DFT results

W3RuTl2O12 in No. 12 | DFT-r2SCAN | energy above hull: 54 meV/atom | cohesive energy: 5.69 eV/atom | density: 7.71 g/cm³ | formation energy with spin-orbit coupling: -1.854 eV/atom
Cu3Fe4P6O24 in No. 2 | r2SCAN+U | energy above hull: 0.0 meV/atom | density: 4.01 g/cm³
InAlWO6 in P-31c | DFT-r2SCAN | energy above hull: 12 meV/atom | cohesive energy: 5.89 eV/atom | density: 7.09 g/cm³ | formation energy with spin-orbit coupling: -2.442 eV/atom
cadmium(II) oxide (CdO) in No. 186 | DFT-r2SCAN | energy above hull: 87 meV/atom | cohesive energy: 3.13 eV/atom | density: 6.54 g/cm³; vs measured: CdO (Fm-3m): cohesive energy 148 kcal/mol, density 8.15 g/cm³ (293 K, crystalline)
C6H15F4NS in No. 2 | r2SCAN+rVV10 | energy above hull: 220 meV/atom | cohesive energy: 3.92 eV/atom | density: 1.58 g/cm³
Cs3TeO4F in No. 215 | r2SCAN+rVV10 | energy above hull: 23 meV/atom | cohesive energy: 3.76 eV/atom | density: 4.42 g/cm³ | formation energy with spin-orbit coupling: -1.851 eV/atom
C17H16BrClN2Pt in No. 2 | r2SCAN+rVV10 | energy above hull: 242 meV/atom | cohesive energy: 4.95 eV/atom | density: 2.27 g/cm³ | formation energy with spin-orbit coupling: -0.030 eV/atom
Gd3CBr5 in No. 2 | r2SCAN+rVV10 | energy above hull: 0.0 meV/atom | cohesive energy: 4.90 eV/atom | density: 5.78 g/cm³
PdCuLa2O6 in No. 14 | r2SCAN+U | energy above hull: 0.0 meV/atom | density: 7.28 g/cm³
Ba2ZnUTe5 in Cmc21 | r2SCAN+rVV10 | energy above hull: 4 meV/atom | cohesive energy: 4.14 eV/atom | density: 6.37 g/cm³ | formation energy with spin-orbit coupling: -1.397 eV/atom
Sr2OsO6 in P21/c | DFT-r2SCAN | energy above hull: 15 meV/atom | cohesive energy: 5.27 eV/atom | density: 5.59 g/cm³ | formation energy with spin-orbit coupling: -2.075 eV/atom
Sr2P7Br in No. 198 | DFT-r2SCAN | energy above hull: 0.0 meV/atom | cohesive energy: 3.73 eV/atom | density: 3.24 g/cm³
ZnCe2BaP4 in No. 63 | r2SCAN+rVV10 | energy above hull: 45 meV/atom | cohesive energy: 4.63 eV/atom | density: 5.08 g/cm³
NaV5Se8 in Cm | DFT-r2SCAN | energy above hull: 19 meV/atom | cohesive energy: 4.22 eV/atom | density: 5.14 g/cm³
ErAl3C3 in P63/mmc | DFT-r2SCAN (remark: 4f levels left out) | energy above hull: 0.0 meV/atom | density: 5.48 g/cm³
MoSr3O6 in No. 148 | DFT-r2SCAN | energy above hull: 27 meV/atom | cohesive energy: 5.65 eV/atom | density: 4.74 g/cm³